In5GaP5As in P3m1 by DFT-PBEsol → lowest optical phonon at the zone centre (negative if imaginary) 31.85 cm⁻¹
C6Br4O6Ru2 in C2/m by rVV10 → lowest optical phonon at the zone centre (negative if imaginary) 30.72 cm⁻¹
TiAu2 in P4/nmm by DFT-PBEsol → lowest optical phonon at the zone centre (negative if imaginary) 75.14 cm⁻¹, resistivity from phonons at 300 K (in the basal plane) 11.27 μΩ cm, resistivity from phonons at 300 K (along c) 36.73 μΩ cm, electron-phonon coupling constant λ 0.224, electrons' mean free path at 300 K 10.70 nm
ScAgTiS4 in Imma by DFT-r2SCAN → lowest optical phonon at the zone centre (negative if imaginary) 38.98 cm⁻¹
KNaTiF6 in P312, (10-10)-plane biaxial strain: +3%, cell clamped out of plane by DFT-PBEsol → lowest optical phonon at the zone centre (negative if imaginary) 69.19 cm⁻¹, mean electronic relative permittivity 1.971, long-wavelength refractive index (mean over directions) 1.404
Y4Au3Li in P4/mmm by DFT-r2SCAN → lowest optical phonon at the zone centre (negative if imaginary) 37.46 cm⁻¹
Al2SiS in I-42d, +2% uniaxial deformation along [100] by DFT-PBEsol → lowest optical phonon at the zone centre (negative if imaginary) 109.3 cm⁻¹, mean lattice thermal conductivity at 300 K 20.20 W/(m K), lattice thermal conductivity across the c axis at 300 K 20.72 W/(m K), lattice thermal conductivity along the c axis at 300 K 19.14 W/(m K), mean lattice thermal conductivity at 300 K with a single isotope of each element 20.32 W/(m K)
MnSe2 in P63/mmc by r2SCAN+rVV10 (remark: not the ground state) → lowest optical phonon at the zone centre (negative if imaginary) 22.78 cm⁻¹
Ga2AlP2As in P-3m1 by GFN1-xTB (tight binding) → lowest optical phonon at the zone centre (negative if imaginary) 67.48 cm⁻¹
Sc2Te2Se in Cc, +3% shear strain between [010] and [001] by DFT-PBEsol → lowest optical phonon at the zone centre (negative if imaginary) 54.19 cm⁻¹
HfSn4S6Se4 in P3m1, (0001)-plane biaxial strain: +1.5%, cell clamped out of plane by r2SCAN+D3(BJ) → lowest optical phonon at the zone centre (negative if imaginary) 12.27 cm⁻¹
LiSr2LaSe4 in P2/m by PET-OMat-S (machine-learned potential) → lowest optical phonon at the zone centre (negative if imaginary) -60.90 cm⁻¹
ferroelectric orthorhombic hafnia, -4.5% uniaxial deformation along [001] by DFT-PBEsol → lowest optical phonon at the zone centre (negative if imaginary) 130.1 cm⁻¹, mean lattice thermal conductivity at 300 K 13.64 W/(m K), mean lattice thermal conductivity at 300 K with a single isotope of each element 13.69 W/(m K) [experimental value: unstrained HfO2 (phase not stated): thermal conductivity = 1.67 W/(m K) (311 K)]
CsCdP in P-6m2 by PET-OMAD-S (machine-learned potential) → lowest optical phonon at the zone centre (negative if imaginary) 59.87 cm⁻¹
In2GaAlP4 in Amm2 by DFT-r2SCAN → lowest optical phonon at the zone centre (negative if imaginary) 58.67 cm⁻¹, mean lattice thermal conductivity at 300 K 37.36 W/(m K), mean lattice thermal conductivity at 300 K with a single isotope of each element 37.78 W/(m K)
Ag2TeS in Cmc21 by MACE-MPA-0 (machine-learned potential) → lowest optical phonon at the zone centre (negative if imaginary) 17.19 cm⁻¹
Si2N2O in Cmc21 by DFT-r2SCAN → lowest optical phonon at the zone centre (negative if imaginary) 184.4 cm⁻¹, mean lattice thermal conductivity at 300 K 93.80 W/(m K), mean lattice thermal conductivity at 300 K with a single isotope of each element 95.42 W/(m K)
Sn2Cd2SSe3 in R3m, keeping the Sn2Ge2SSe3 lattice by MACE-MPA-0 (machine-learned potential) → lowest optical phonon at the zone centre (negative if imaginary) 12.66 cm⁻¹
LaSeBr in P4/nmm by rVV10 → lowest optical phonon at the zone centre (negative if imaginary) 58.03 cm⁻¹
In3GaSb4 in I-42m by DFT-r2SCAN → lowest optical phonon at the zone centre (negative if imaginary) 44.07 cm⁻¹
WRu2Zn in P4/mmm by WC → lowest optical phonon at the zone centre (negative if imaginary) 111.7 cm⁻¹
InAlAsBi in P2221 by DFT (LDA) → lowest optical phonon at the zone centre (negative if imaginary) 26.89 cm⁻¹
InGa3SbAs3 in Amm2 by SevenNet-0 (machine-learned potential) → lowest optical phonon at the zone centre (negative if imaginary) 48.97 cm⁻¹
In3GaAs3Sb in Pmm2, keeping the In3GaP3Sb lattice by DFT-r2SCAN → lowest optical phonon at the zone centre (negative if imaginary) 30.46 cm⁻¹